DFT results

Crystal & Symmetry & System & Method & Remark & Result \\
\hline
O8Th3Y & C2/m & - & DFT (r2SCAN) & - & energy above hull (E_hull) 74 meV/atom; E_coh per atom 7.60 eV/atom; calculated density 8.83 g/cm^3; heat of formation with spin-orbit effects included -3.879 eV/atom \\
substitutional P at the SiO2/Si(001) interface, Si site, rough interface model & - & at a coverage of 1.69 × 10¹⁴ atoms cm⁻² & DFT (r2SCAN) & another sort of site lies lower; a nearly equal site gives another shift; energies inside the oxide are probably several eV too high; an idealized interface; this method failed its lab check & E(Si site, bulk SiO2) − E(main interface site) 5.03 eV; E(O site, bulk SiO2) − E(main interface site) 1.30 eV \\
Ba2OTe(001) (P4/nmm) on a Cu2ZnGeS4(001) (I-42m) substrate & - & - & r2SCAN+rVV10 & - & work of separation 0.90 J m⁻²; minimum interfacial distance 2.49 Å; dipole potential step across the interface -1.27 eV \\
ScNi4As2 & P42/mnm & - & DFT (r2SCAN) & - & Tc (μ* = 0.10) 0.00 K; Tc (μ* = 0.16) 0.00 K \\
Sc2RhAl & P4/mmm & - & DFT (r2SCAN) & metallic, and in good metals electrons carry most of the heat & bulk-to-shear modulus ratio 2.64; longitudinal sound velocity vL 5.57 km/s; vt 2.79 km/s; Debye sound velocity vD 3.13 km/s; Debye temperature 356 K; minimum lattice thermal conductivity κ_min 0.90 W m-1 K-1 \\
BiPdSb & P213 & - & DFT (r2SCAN) & - & unscreened Drude plasma energy 3.29 eV; lowest plasmon energy ħω_pl 14.87 eV; −ε1/ε2 at 633 nm 0.29; absorptance averaged over the solar spectrum in the opaque limit 33 %; VLT (10 nm film) 15 %; mean ε2 over 800–2500 nm (interband only, no Drude term) 55 \\
CuSbSn & F-43m & (110) face, 6.9 Å thick & DFT (r2SCAN) & - & E_surf 0.40 J m⁻² \\
NdMg2 & Fd-3m & - & DFT (r2SCAN) & - & plasma frequency 3.50 eV; r.m.s. Fermi speed 3.63 ×10⁵ m/s; ρ0 × λ 15.5 ×10⁻¹⁶ Ω m² \\
NbNi2Sn & P63/mmc & - & DFT (r2SCAN) & - & mean ε2 over 800–2500 nm (interband only, no Drude term) 22 \\
Al3PdSn2Y3 & P-62m & - & DFT (r2SCAN) & metallic, and in good metals electrons carry most of the heat & bulk-to-shear modulus ratio 1.72; longitudinal sound velocity vL 4.98 km/s; vt 2.85 km/s; Debye sound velocity vD 3.17 km/s; Debye temperature 337 K; minimum lattice thermal conductivity κ_min 0.76 W m-1 K-1 \\
AuGeSc & Pnma & - & DFT (r2SCAN) & - & calculated band-gap energy (incl. SOC) 0.00 eV \\
Ag3Ga4InLa2 & P-4m2 & - & DFT (r2SCAN) & - & lanthanum 5d density of states at the Fermi energy per eV per lanthanum atom 0.72; lanthanum 4f density of states at the Fermi energy per eV per lanthanum atom 0.089; silver 4d density of states at the Fermi energy per eV per silver atom 0.071; indium 5s density of states at the Fermi energy per eV per indium atom 0.025; indium 5p density of states at the Fermi energy per eV per indium atom 0.17; gallium 4s density of states at the Fermi energy per eV per gallium atom 0.035 \\
Al2CoS4 & Fd-3m & - & DFT (r2SCAN) & - & absolute value of the nuclear quadrupole coupling constant of aluminum 0.537 MHz; highest pure quadrupole resonance frequency of aluminum 0.160 MHz; Vzz at the S nucleus 2.18 ×10²¹ V/m²; quadrupole asymmetry parameter for sulfur 0.02; absolute value of the nuclear quadrupole coupling constant of sulfur 3.65 MHz; highest pure quadrupole resonance frequency of sulfur 1.83 MHz \\
cubic scandium oxide & - & complex of a Si dopant on a Sc site and a Mg dopant on a Sc site & PBE0 & - & (+1/+2) level relative to the valence band maximum 1.08 eV; (0/+1) level relative to the valence band maximum 1.44 eV; (-2/0) level relative to the valence band maximum 5.64 eV \\
Ba2NbO6Rh & Fm-3m & - & DFT (r2SCAN) & - & Vzz at the Ba nucleus 0.00 ×10²¹ V/m²; Vzz at the Rh nucleus 0.00 ×10²¹ V/m²; Vzz at the Nb nucleus 0.00 ×10²¹ V/m²; Vzz at the O nucleus 8.16 ×10²¹ V/m²; quadrupole asymmetry parameter for oxygen 0.00; absolute value of the nuclear quadrupole coupling constant of oxygen 5.05 MHz \\
P213 RuGe(110) on F-43m AlAs(110) & - & - & r2SCAN+rVV10 with HSE06 band edges & - & barrier height for holes going from RuGe to AlAs 0.96 eV; barrier height for electrons going from AlAs to RuGe -0.47 eV \\
FeP4Si4 & P1 & electrons & r2SCAN + spin-orbit coupling & The undoped crystal's own electrons and holes change the coefficient by 10 μV/K or more up to 10¹⁸ per cm³ at 900 K, and the second set's often at heavier doping and lower temperature too. Those values hang on the gap, and on giving electrons and holes the same relaxation time. r2SCAN usually makes a gap too narrow. HSE06 gives these bands a gap of 1.76 eV & peak thermoelectric power factor per relaxation time at 300 K 13 ×10¹⁰ W/(m K² s); peak thermoelectric power factor per relaxation time at 600 K 35 ×10¹⁰ W/(m K² s); peak thermoelectric power factor per relaxation time at 900 K 66 ×10¹⁰ W/(m K² s) \\
InZr4S8 & R-3m & - & r2SCAN+rVV10 & - & 11 component of the elastic stiffness tensor in Voigt notation 113 GPa; 12 component of the elastic stiffness tensor in Voigt notation 18.2 GPa; 13 component of the elastic stiffness tensor in Voigt notation -3.8 GPa; 33 component of the elastic stiffness tensor in Voigt notation 14.2 GPa; 44 component of the elastic stiffness tensor in Voigt notation 14.5 GPa; 14 component of the elastic stiffness tensor in Voigt notation -4.6 GPa \\
a-B0.46Al0.28Si0.26O0.65N0.65 & - & - & r2SCAN+rVV10 & a learned potential made the glass & average Born effective charge of Al 2.80 e; average Born effective charge of B 2.03 e; average Born effective charge of N -2.10 e; average Born effective charge of O -1.83 e; average Born effective charge of Si 3.22 e \\
Fe3Pd8 & C2/m & - & DFT (r2SCAN) & - & d ln μ/d ln V of the magnetic moment μ 0.15; bulk modulus 183 GPa \\
CdHg4S2Se3 & Imm2 & (100) face, 6.4 Å thick & DFT (PBEsol) & - & surface electron affinity χ 4.58 eV \\
HgMoF6 & Fm-3m & - & rev-vdW-DF2 & - & enthalpy of formation -2.16 eV/atom \\
Br2La2Pb & P-3m1 & - & r2SCAN shifted to the HSE06 gap + spin-orbit coupling & - & zero-frequency electronic refractive index 3.52; optical permittivity ε_opt 12.4; real part of the complex refractive index at 589 nm 2.58; optical birefringence (λ → ∞) 0.751; 589 nm birefringence 0.942; direct absorption onset at α = 1 μm⁻¹ 0.69 eV \\
Co13Pt3 & P-6m2 & - & DFT (PBEsol) & - & electronic density of states near the Fermi level (within about 0.4 eV) 1.038 states/eV per atom; near-EF spin polarization -55.05 %; largest on-site spin moment 1.765 Bohr magnetons \\